Computed values

CdHgPF in P-6m2 / LDA / unit cell volume (Z = 1) 81.32 Å³
Y7Mn8SbTe8O48 in P-1, #2 / r2SCAN+U / unit cell volume 897.8 Å³ / number of atoms in the cell 72
Ta2InC (tantalum indium carbide) in P63/mmc, #194 / r²SCAN / conventional cell volume (8 atoms) 124.2 Å³
LiAlS2 in P3m1 / PBEsol / unit-cell volume (4 atoms) 78.65 Å³
Cu3Al5 intermetallic in Pmmm, #47 / r²SCAN / unit cell volume (Z = 1) 111.6 Å³ / volume per atom 13.95 Å³
Si4Ge3C in Pm, #6 / PBE / cell volume V (8 atoms) 151.0 Å³
TaRu2Ti in Fm-3m / PBEsol / cell volume V (16 atoms) 237.1 Å³
WMoO6 (tungsten molybdenum oxide) in P21/m, #11 / r2SCAN+rVV10 / unit cell volume 196.6 Å³ / number of formula units Z 2
SnAlF5 (tin aluminum fluoride) in Immm, #71 / HSE06 / conventional cell volume 210.3 Å³ / number of atoms in the cell 14
Li4Hg2Al2SiS9 in C2, #5 / r²SCAN / volume of the conventional unit cell (Z = 2) 753.8 Å³ / volume per atom 20.94 Å³
α-CdSO4 in Pmn21, #31 / PBEsol / cell volume (Z = 2) 147.2 Å³ / volume per atom 12.27 Å³
Al3InP4 in P-43m / r²SCAN / cell volume 173.2 Å³ / number of atoms in the cell 8 / volume per atom 21.65 Å³
Zn2Pt3O8 (zinc platinum oxide) in C2/m, #12 / r²SCAN / volume of the unit cell (Z = 2) 300.3 Å³ / volume per atom 11.55 Å³
Fe3O4 (iron oxide) in Pmma, #51 / r²SCAN / conventional cell volume (14 atoms) 149.0 Å³
Hf5ZrAlAs2 (hafnium zirconium aluminum arsenide) in Amm2, #38 / PET-OMat-S (machine-learned potential) / cell volume 356.8 Å³ / number of formula units Z 2
CoPt5GeSi5 in Pm, #6 / r²SCAN / volume of the conventional unit cell (12 atoms) 169.7 Å³